Computed values

Formula; Symmetry; Theory; Result
HfAg2TeO6; No. 146; DFT (PBEsol); "volume of the unit cell (hexagonal axes) 408.1 Å³; number of formula units Z 3; volume per atom 13.60 Å³"
Y2MnCo2 intermetallic; No. 71; DFT (PBEsol); volume of the unit cell (Z = 2) 170.9 Å³